First-principles data

compound	symmetry	functional	remark	result
tetragonal B2AlP2As	I-4m2	r²SCAN	-	unit cell volume 181.2 Å³; number of formula units Z 2
hexagonal BaAuTeF	P-6m2	r²SCAN+rVV10	-	unit cell volume (Z = 1) 103.8 Å³; volume per atom 25.95 Å³
hexagonal ThIrGa	P-62m	GGA-PBEsol	-	unit cell volume 180.0 Å³; number of formula units Z 3; volume per atom 20.00 Å³
Ge5SnN8	Pm	GGA-PBE	-	unit cell volume 189.8 Å³; number of formula units Z 1
orthorhombic KAgO2	Cmcm	r²SCAN+rVV10	-	unit cell volume (Z = 4) 285.8 Å³
tetragonal NiCuAs	P4/nmm	r²SCAN	-	unit cell volume (Z = 2) 79.56 Å³; volume per atom 13.26 Å³
tetragonal PdPb2	I4/mcm	GGA-PBEsol	-	unit cell volume 275.0 Å³; number of formula units Z 4
orthorhombic NbRuCuAl	Pmmm	MACE-MPA-0 (machine-learned potential)	doubtful: it relaxed to a cell whose proportions differ from the given one's by over 8%	unit cell volume 58.44 Å³; number of formula units Z 1